KCeSiS₄ (space group P2₁); r2SCAN+rVV10; VB1–VB2 splitting in the spin channel of the VBM: 0.00 eV; energy separation between the spin-up and spin-down valence-band maxima: 1.49 eV
Na₃Bi₂USe₆ (space group C2/m); r2SCAN+rVV10; VB1–VB2 splitting in the spin channel of the VBM: 0.02 eV